[r²SCAN] BeGa2SiN4 (space group Pna21): unit-cell volume = 312.3 Å³, number of formula units Z = 4, volume per atom = 9.760 Å³
[Stillinger-Weber (force field)] Cd4SeTe3 (space group I-42m): unit-cell volume (16 atoms) = 517.0 Å³
[r²SCAN] NaLi5Br2I4 (space group Cmmm): unit-cell volume (24 atoms) = 631.3 Å³
[r²SCAN] Cr5W (space group Cmmm): unit-cell volume (12 atoms) = 159.0 Å³
[r²SCAN] YCsCl2Br2 (space group R3m): unit-cell volume (hexagonal axes, Z = 3) = 620.1 Å³, volume per atom = 34.45 Å³
[PBEsol] ordered In0.6Ga0.4Sb (space group C2): unit-cell volume = 641.5 Å³, number of atoms in the cell = 20
[PBE] Na3Li3Bi2 (space group P3m1): unit-cell volume = 211.5 Å³, number of formula units Z = 1
[MACE-MPA-0 (machine-learned potential)] ordered YAl0.25In0.75O3 (space group P-1): unit-cell volume (20 atoms) = 254.4 Å³